r2SCAN run on Ba-Ag-In compound Ba₂Ag₃In₂ (Cmcm) finished: volume of the conventional unit cell = 808.6 Å³, number of formula units Z = 4
r2SCAN+rVV10 run on B19 TiPt (Pmma) finished: volume of the conventional unit cell (Z = 2) = 61.07 Å³
PET-OMat-S (machine-learned potential) run on Cd₃Se₂Te (Imm2) finished: volume of the conventional unit cell = 383.3 Å³, number of atoms in the cell = 12
PET-MAD-S 1.6 (machine-learned potential) run on zinc-blende HgSe (F-43m) finished: volume of the conventional unit cell (Z = 4) = 238.5 Å³
r2SCAN run on calcium scandium oxide (Ca₂Sc₂O₅) (Ima2) finished: volume of the conventional unit cell (Z = 4) = 488.7 Å³, volume per atom = 13.57 Å³
HSE06 run on cadmium molybdenum nitride (CdMoN₂) (P6₃mc) finished: volume of the conventional unit cell (Z = 2) = 93.47 Å³
PET-MAD-S 1.6 (machine-learned potential) run on B₃Al₂P₂Sb₃ (R3m) finished: volume of the conventional unit cell (hexagonal axes) = 571.9 Å³, number of formula units Z = 3, volume per atom = 19.06 Å³
PBEsol run on LiBSeTe (Pmm2) finished: volume of the conventional unit cell = 80.49 Å³, number of atoms in the cell = 4, volume per atom = 20.12 Å³
PET-OMAD-S (machine-learned potential) run on cadmium mercury selenide (CdHgSe₂) (P3m1) finished: volume of the conventional unit cell (4 atoms) = 113.9 Å³
r2SCAN+U run on zinc manganese iron oxide (ZnMnFe₄O₈) (F4̄3m) finished: volume of the conventional unit cell (56 atoms) = 612.6 Å³
PBEsol run on scandium tin arsenide (Sc₂SnAs) (R3̄m) finished: volume of the conventional unit cell (hexagonal axes) = 263.4 Å³, number of atoms in the cell = 12
PBEsol run on zinc tantalum vanadium oxide (ZnTaVO₆) (Cm) finished: volume of the conventional unit cell (Z = 2) = 208.4 Å³, volume per atom = 11.58 Å³